First-principles data

formula	space group	functional	result
Ca<sub>2</sub>N<sub>2</sub>Sn<sub>3</sub>Sr<sub>5</sub>	Cmmm	r²SCAN	nearest neighbours (Sr–N) 2.45 Å; nearest neighbours (Ca–N) 2.52 Å; nearest neighbours (Sn–Sn) 3.27 Å; nearest neighbours (Ca–Sn) 3.51 Å
Ag2CdGeS4	Pmn21	r²SCAN	nearest neighbours (Ge–S) 2.22 Å; nearest neighbours (Ag–S) 2.52 Å; nearest neighbours (Cd–S) 2.52 Å
La2Rh4Sb3	Cmce	r²SCAN	nearest neighbours (Rh–Sb) 2.67 Å; nearest neighbours (La–Rh) 2.92 Å
Ca3Pt2	P-3m1	r²SCAN	nearest neighbours (Ca–Pt) 3.00 Å
Sr3Au4Ga2	C2/m	r²SCAN	nearest neighbours (Au–Ga) 2.60 Å; nearest neighbours (Sr–Au) 3.17 Å
Co<sub>3</sub>SiU<sub>2</sub>	P6<sub>3</sub>/mmc	r²SCAN	nearest neighbours (Co–Si) 2.38 Å; nearest neighbours (U–U) 2.61 Å
Ni<sub>2</sub>Sr<sub>13</sub>	P-1	r²SCAN	nearest neighbours (Sr–Ni) 2.94 Å; nearest neighbours (Sr–Sr) 4.14 Å
CuF<sub>6</sub>Ga	R-3	r²SCAN	nearest neighbours (Cu–F) 1.89 Å; nearest neighbours (Ga–F) 1.89 Å
DyLiO<sub>2</sub>	P2<sub>1</sub>/c	r²SCAN	nearest neighbours (Li–O) 1.88 Å; nearest neighbours (Dy–O) 2.20 Å
AlBS<sub>3</sub>	Cmc2<sub>1</sub>	r2SCAN+rVV10	nearest neighbours (B–S) 1.88 Å; nearest neighbours (Al–S) 2.30 Å
Ba3PtAu	Cmmm	r²SCAN	nearest neighbours (Ba–Pt) 3.08 Å; nearest neighbours (Ba–Au) 3.24 Å
Cs<sub>3</sub>NpSe<sub>4</sub>	Cmmm	r2SCAN+rVV10	nearest neighbours (Np–Se) 2.63 Å; nearest neighbours (Cs–Se) 3.44 Å
In3SnSe6	P21/m	r2SCAN+rVV10	nearest neighbours (In–Se) 2.66 Å; nearest neighbours (Sn–Se) 2.74 Å
Hf<sub>2</sub>Na<sub>3</sub>PaSe<sub>6</sub>	C2/m	r²SCAN	nearest neighbours (Hf–Se) 2.72 Å; nearest neighbours (Na–Se) 2.87 Å; nearest neighbours (Pa–Se) 2.87 Å
Li<sub>3</sub>O<sub>8</sub>PdTl<sub>3</sub>	R-3m	r²SCAN	nearest neighbours (Pd–O) 2.01 Å; nearest neighbours (Li–O) 2.22 Å; nearest neighbours (Tl–O) 2.26 Å
Bi<sub>4</sub>Hf<sub>2</sub>Ni<sub>4</sub>Zr	I-42m	r²SCAN	nearest neighbours (Zr–Ni) 2.60 Å; nearest neighbours (Ni–Bi) 2.62 Å; nearest neighbours (Hf–Ni) 2.63 Å
CuF<sub>8</sub>Li<sub>6</sub>	I4/mmm	r2SCAN+U	nearest neighbours (Cu–F) 1.88 Å; nearest neighbours (Li–F) 1.99 Å
Al<sub>12</sub>LaMg<sub>16</sub>	R3m	r²SCAN	nearest neighbours (Al–Al) 2.66 Å; nearest neighbours (Mg–Al) 2.79 Å; nearest neighbours (Mg–Mg) 3.04 Å; nearest neighbours (La–Mg) 3.12 Å
CaLaP	I4/mmm	r2SCAN+rVV10	nearest neighbours (Ca–P) 3.04 Å; nearest neighbours (La–P) 3.10 Å
AlNi<sub>2</sub>Pt<sub>6</sub>	C2/m	r²SCAN	nearest neighbours (Pt–Al) 2.53 Å; nearest neighbours (Ni–Pt) 2.62 Å
alpha-O<sub>6</sub>SrTa<sub>2</sub>	-	r²SCAN	nearest neighbours (Ta–O) 1.91 Å; nearest neighbours (Sr–O) 2.54 Å
tetragonal Ru2Si3	P-4c2	r²SCAN	nearest neighbours (Ru–Si) 2.30 Å
Ba<sub>3</sub>S<sub>7</sub>Zr<sub>2</sub>	I4/mmm	r2SCAN+rVV10	nearest neighbours (Zr–S) 2.50 Å; nearest neighbours (Ba–S) 3.09 Å
B<sub>2</sub>Co<sub>3</sub>La	P6/mmm	r²SCAN	nearest neighbours (Co–B) 2.10 Å; nearest neighbours (La–La) 2.94 Å
P<sub>2</sub>S<sub>6</sub>Te	R3	r2SCAN+rVV10	nearest neighbours (P–S) 2.03 Å; nearest neighbours (Te–S) 2.69 Å
O<sub>4</sub>Pd<sub>2</sub>Y	I4<sub>1</sub>/a	r²SCAN	nearest neighbours (Pd–O) 2.00 Å; nearest neighbours (Y–O) 2.32 Å
Ta2Ru6B	Fm-3m	r²SCAN	nearest neighbours (Ru–B) 2.05 Å; nearest neighbours (Ta–Ru) 2.79 Å
Na<sub>2</sub>Pb<sub>3</sub>S<sub>6</sub>Zr	C2/m	r²SCAN	nearest neighbours (Zr–S) 2.59 Å; nearest neighbours (Pb–S) 2.84 Å; nearest neighbours (Na–S) 2.87 Å
Al<sub>4</sub>AsSb<sub>3</sub>	P-43m	r2SCAN+rVV10	nearest neighbours (Al–As) 2.51 Å; nearest neighbours (Al–Sb) 2.65 Å
Eu(SeO3)Br	Pnma	r²SCAN	nearest neighbours (Se–O) 1.68 Å; nearest neighbours (Eu–O) 2.26 Å; nearest neighbours (Eu–Br) 2.94 Å
AuFePd<sub>3</sub>	C2/c	r²SCAN	nearest neighbours (Fe–Pd) 2.72 Å; nearest neighbours (Pd–Pd) 2.74 Å; nearest neighbours (Pd–Au) 2.75 Å
CaF<sub>8</sub>Li<sub>2</sub>Rh	Cmmm	r²SCAN	nearest neighbours (Rh–F) 1.88 Å; nearest neighbours (Li–F) 1.90 Å; nearest neighbours (Ca–F) 2.16 Å